{"formula": "VPt", "sg": "P4/mmm", "xc": "TM", "unit cell volume (2 atoms) [Å³]": 27.78}
{"formula": "CaNi2P2", "sg": "P4/nmm", "xc": "r²SCAN", "unit cell volume [Å³]": 143.3, "number of formula units Z": 2}
{"formula": "monoclinic Rb₃HoEr₂O₆", "sg": "C2/m", "xc": "r²SCAN", "unit cell volume [Å³]": 399.8, "number of atoms in the cell": 24}
{"formula": "orthorhombic CaO₂", "sg": "Cmce", "xc": "r²SCAN", "unit cell volume (12 atoms) [Å³]": 150.6, "volume per atom [Å³]": 12.55}
{"formula": "orthorhombic YBi₂Te", "sg": "Cmcm", "xc": "rev-vdW-DF2", "unit cell volume [Å³]": 503.8, "number of atoms in the cell": 16}
{"formula": "CuBe2", "sg": "Fd-3m", "xc": "r²SCAN", "unit cell volume [Å³]": 211.4, "number of formula units Z": 8}
{"formula": "C9H7N7", "sg": "Pc", "xc": "r2SCAN+rVV10", "unit cell volume [Å³]": 429.2, "number of formula units Z": 2}
{"formula": "rhombohedral Bi₃S₄", "sg": "R3̄m", "xc": "r2SCAN+D3(BJ)", "unit cell volume (hexagonal axes) [Å³]": 549.2, "number of formula units Z": 3}